Calculated properties

Q: What does r²SCAN+rVV10 give for CsK5O2I2 (Cmmm)?
A: The formation energy is -1.43 eV/atom.